Simulation summary

- ClF₆Na₃Sn₂ [R3̄c]: r2SCAN+rVV10 E_form -2.61 eV atom⁻¹